Calculated properties

Q: What does rVV10 give for ordered Ta0.5Nb0.5OBr2I (space group Cm)?
A: The unit-cell volume is 559.5 Å³ and the number of atoms in the cell is 20.